Calculated properties

Q: What does DFT (r2SCAN) give for AgCu8 intermetallic [P-31m] (+0.5% uniaxial strain parallel to [1-100])?
A: The energy difference ΔE with respect to the unstrained lattice is 0.119 meV/atom and the uniaxial stress σ (positive in tension) is 0.829 GPa.

Q: What does DFT (PBEsol) give for Br2Cl4Cs2Hf [C2/m] (+2% biaxial strain parallel to (100))?
A: The energy difference ΔE with respect to the unstrained lattice is 1.385 meV/atom and the average of the two in-plane principal stresses (tension taken as positive) is 0.306 GPa.